First-principles data

Compound & Symmetry & Functional & Result \\
\hline
In2Al2BAs2P3 & Cm & PET-OMat-S+D3(BJ) (machine-learned potential) & volume of the unit cell 418.8 Å³; number of atoms in the cell 20; volume per atom 20.94 Å³ \\
Zr2RhH & I4/mcm & r2SCAN & volume of the unit cell 244.5 Å³; number of atoms in the cell 16 \\
Li3Sc3TcO8 & R-3m & r2SCAN & volume of the unit cell (hexagonal axes) 484.6 Å³; number of atoms in the cell 45; volume per atom 10.77 Å³ \\
NiCu & P-3m1 & MACE-MPA-0 (machine-learned potential) & volume of the unit cell (4 atoms) 45.45 Å³ \\